DFT results

With DFT (r2SCAN), we obtain for Nb$_{12}$Al$_{3}$Sn in Pmmm an average volume of niobium atoms by Bader partitioning of 18.0 Å3, an average volume of aluminum atoms by Bader partitioning of 15.1 Å3 and an average volume of tin atoms by Bader partitioning of 22.6 Å3.
Calculations on Zr$_{2}$ZnP in P2$_{1}$/m with DFT (r2SCAN) yield an average volume of zirconium atoms by Bader partitioning of 15.5 Å3, an average volume of zinc atoms by Bader partitioning of 18.3 Å3 and an average volume of phosphorus atoms by Bader partitioning of 21.1 Å3.
Calculations on C$_{5}$H$_{9}$NO$_{3}$ in P2$_{1}$/c with r2SCAN+rVV10 yield an average volume of carbon atoms by Bader partitioning of 6.9 Å3, an average volume of hydrogen atoms by Bader partitioning of 5.4 Å3, an average volume of oxygen atoms by Bader partitioning of 15.5 Å3 and an average volume of nitrogen atoms by Bader partitioning of 13.5 Å3.
With DFT (r2SCAN), we obtain for RhAl5 in Pmma an average volume of rhodium atoms by Bader partitioning of 35.0 Å3 and an average volume of aluminum atoms by Bader partitioning of 12.7 Å3.
Calculations on Ca$_{2}$AgSi$_{3}$ in Fddd with DFT (r2SCAN) yield an average volume of calcium atoms by Bader partitioning of 14.3 Å3, an average volume of silver atoms by Bader partitioning of 25.9 Å3 and an average volume of silicon atoms by Bader partitioning of 24.8 Å3.
Calculations on La$_{2}$IrAgZn$_{4}$ in Amm2 with DFT (r2SCAN) yield an average volume of lanthanum atoms by Bader partitioning of 22.1 Å3, an average volume of iridium atoms by Bader partitioning of 24.9 Å3, an average volume of silver atoms by Bader partitioning of 21.6 Å3 and an average volume of zinc atoms by Bader partitioning of 17.4 Å3.
With r2SCAN+rVV10, we obtain for AuO in C2/m an average volume of gold atoms by Bader partitioning of 19.1 Å3 and an average volume of oxygen atoms by Bader partitioning of 10.7 Å3.
With DFT (r2SCAN), we obtain for La$_{2}$Co$_{15}$Al$_{2}$ in R$\bar{3}$m an average volume of lanthanum atoms by Bader partitioning of 19.2 Å3, an average volume of cobalt atoms by Bader partitioning of 13.4 Å3 and an average volume of aluminum atoms by Bader partitioning of 7.4 Å3.
Calculations on Hf$_{2}$PdZn$_{3}$ in P6/mmm with DFT (r2SCAN) yield an average volume of hafnium atoms by Bader partitioning of 15.0 Å3, an average volume of palladium atoms by Bader partitioning of 20.6 Å3 and an average volume of zinc atoms by Bader partitioning of 16.4 Å3.
Calculations on Sr$_{2}$AgAu$_{6}$Si in C2/m with DFT (r2SCAN) yield an average volume of strontium atoms by Bader partitioning of 20.1 Å3, an average volume of silver atoms by Bader partitioning of 21.1 Å3, an average volume of gold atoms by Bader partitioning of 26.4 Å3 and an average volume of silicon atoms by Bader partitioning of 12.6 Å3.
With DFT (r2SCAN), we obtain for Sc6TiIn5 in Cmmm an average volume of scandium atoms by Bader partitioning of 13.5 Å3, an average volume of titanium atoms by Bader partitioning of 21.6 Å3 and an average volume of indium atoms by Bader partitioning of 32.6 Å3.
With DFT (r2SCAN), we obtain for CaCu$_{9}$Sn$_{2}$ in P4/mbm an average volume of calcium atoms by Bader partitioning of 13.1 Å3, an average volume of copper atoms by Bader partitioning of 13.5 Å3 and an average volume of tin atoms by Bader partitioning of 20.5 Å3.
With r2SCAN+rVV10, we obtain for Na3LaPu2Te6 in C2/m an average volume of sodium atoms by Bader partitioning of 10.2 Å3, an average volume of lanthanum atoms by Bader partitioning of 23.4 Å3, an average volume of plutonium atoms by Bader partitioning of 23.4 Å3 and an average volume of tellurium atoms by Bader partitioning of 49.2 Å3.
Calculations on MgCu$_{3}$Al$_{9}$ in C2/m with DFT (r2SCAN) yield an average volume of magnesium atoms by Bader partitioning of 7.0 Å3, an average volume of copper atoms by Bader partitioning of 19.2 Å3 and an average volume of aluminum atoms by Bader partitioning of 15.1 Å3.
With DFT (r2SCAN), we obtain for BaAlGeF in P4/nmm an average volume of barium atoms by Bader partitioning of 25.3 Å3, an average volume of aluminum atoms by Bader partitioning of 10.0 Å3, an average volume of germanium atoms by Bader partitioning of 38.2 Å3 and an average volume of fluorine atoms by Bader partitioning of 15.0 Å3.
With DFT (r2SCAN), we obtain for ordered Hf$_{0.125}$Zr$_{0.875}$ in Immm an average volume of hafnium atoms by Bader partitioning of 23.0 Å3 and an average volume of zirconium atoms by Bader partitioning of 23.1 Å3.
With DFT (r2SCAN), we obtain for Ti$_{6}$CoIr$_{5}$ in Cmmm an average volume of titanium atoms by Bader partitioning of 9.1 Å3, an average volume of cobalt atoms by Bader partitioning of 14.4 Å3 and an average volume of iridium atoms by Bader partitioning of 21.4 Å3.
Calculations on melilite-type La$_{2}$Be$_{2}$GeO$_{7}$ with DFT (r2SCAN) yield an average volume of lanthanum atoms by Bader partitioning of 18.0 Å3, an average volume of beryllium atoms by Bader partitioning of 1.4 Å3, an average volume of germanium atoms by Bader partitioning of 7.5 Å3 and an average volume of oxygen atoms by Bader partitioning of 14.3 Å3.
With r2SCAN+rVV10, we obtain for ZnIn$_{2}$SnSb$_{4}$ in I$\bar{4}$2m an average volume of zinc atoms by Bader partitioning of 19.1 Å3, an average volume of indium atoms by Bader partitioning of 27.3 Å3, an average volume of tin atoms by Bader partitioning of 30.6 Å3 and an average volume of antimony atoms by Bader partitioning of 39.6 Å3.
With r2SCAN+U+rVV10, we obtain for MnTeCl$_{6}$ in C2/m an average volume of manganese atoms by Bader partitioning of 11.5 Å3, an average volume of tellurium atoms by Bader partitioning of 17.4 Å3 and an average volume of chlorine atoms by Bader partitioning of 31.3 Å3.
With DFT (r2SCAN), we obtain for ordered NiGa$_{0.2}$Al$_{0.8}$ in P4/mmm an average volume of nickel atoms by Bader partitioning of 16.5 Å3, an average volume of gallium atoms by Bader partitioning of 12.0 Å3 and an average volume of aluminum atoms by Bader partitioning of 5.8 Å3.
Calculations on Rh$_{4}$CuZn$_{3}$ in I4/mmm with DFT (r2SCAN) yield an average volume of rhodium atoms by Bader partitioning of 15.9 Å3, an average volume of copper atoms by Bader partitioning of 10.6 Å3 and an average volume of zinc atoms by Bader partitioning of 10.4 Å3.
Calculations on BaLaCuS$_{3}$ in Pnma with DFT (r2SCAN) yield an average volume of barium atoms by Bader partitioning of 26.0 Å3, an average volume of lanthanum atoms by Bader partitioning of 21.2 Å3, an average volume of copper atoms by Bader partitioning of 13.8 Å3 and an average volume of sulfur atoms by Bader partitioning of 28.8 Å3.
Calculations on Ni$_{9}$GeAs$_{2}$ in P4/mmm with DFT (r2SCAN) yield an average volume of nickel atoms by Bader partitioning of 10.4 Å3, an average volume of germanium atoms by Bader partitioning of 12.4 Å3 and an average volume of arsenic atoms by Bader partitioning of 13.9 Å3.